ThCu (space group #63) / r2SCAN / unit cell volume: 181.4 Å³ / number of atoms in the cell: 8
BPSe4 (space group #82) / PET-OMat-S (machine-learned potential) / cell volume V (12 atoms): 289.9 Å³
Y2Pd5In (space group #107) / r2SCAN / cell volume: 294.7 Å³ / number of atoms in the cell: 16
CuAl2-type Ta2Ni / LDA / unit cell volume: 177.8 Å³ / number of atoms in the cell: 12